r2SCAN predicts that the 155Gd Mössbauer spectrum of GdY2Mg3Pd2Ag [Amm2] has an isomer shift against a source in SmPd3 (Gd) of 0.22 mm/s, a quadrupole coupling (Gd) of 2.07 mm/s, a field gradient Vzz (Gd) of 4.70 ×10²¹ V/m² and a field gradient's asymmetry (Gd) of 0.49.
r2SCAN predicts that the 155Gd Mössbauer spectrum of orthorhombic NiGdGe3 [Cmmm] has an isomer shift against a source in SmPd3 (Gd) of 0.63 mm/s, a quadrupole coupling (Gd) of -1.19 mm/s, a field gradient Vzz (Gd) of -2.71 ×10²¹ V/m² and a field gradient's asymmetry (Gd) of 0.65.
r2SCAN+rVV10 predicts that the 155Gd Mössbauer spectrum of monoclinic GdK3Br6 [C2] has an isomer shift against a source in SmPd3 (Gd) of 0.53 mm/s, a quadrupole coupling (Gd) of -0.66 mm/s, a field gradient Vzz (Gd) of -1.49 ×10²¹ V/m² and a field gradient's asymmetry (Gd) of 0.02.
r2SCAN gives the 155Gd Mössbauer spectrum of tetragonal Cu2BiGdO2Se2 [P4mm] an isomer shift against a source in SmPd3 (Gd) of 0.53 mm/s, a quadrupole coupling (Gd) of 4.34 mm/s, a field gradient Vzz (Gd) of 9.86 ×10²¹ V/m² and a field gradient's asymmetry (Gd) of 0.00.
r2SCAN gives the 155Gd Mössbauer spectrum of CsRb2GdF6 [C2/m] an isomer shift against a source in SmPd3 (Gd) of 0.55 mm/s, a quadrupole coupling (Gd) of -1.36 mm/s, a field gradient Vzz (Gd) of -3.09 ×10²¹ V/m² and a field gradient's asymmetry (Gd) of 0.81.
r2SCAN gives the 155Gd Mössbauer spectrum of tetragonal Bi2GdO4Br [P4/mmm] an isomer shift against a source in SmPd3 (Gd) of 0.53 mm/s, a quadrupole coupling (Gd) of -2.77 mm/s, a field gradient Vzz (Gd) of -6.28 ×10²¹ V/m² and a field gradient's asymmetry (Gd) of 0.00.